DFT results

The (010) face of TbPt2Si [Pnma] (TbSi-terminated, with Pt beneath and, on the other side, Pt-terminated, with Pt beneath) was studied in DFT-r2SCAN, where its average surface formation energy equals 1.84 J/m² and its azimuthally averaged mean surface stress (tensile > 0) equals 0.2 N/m.
Cu substituting for Rh (8-fold site) in Sc3Rh4Ga [R-3m] (1 in 16) was studied in DFT-PBEsol, where its substitutional energy equals 1.7 eV.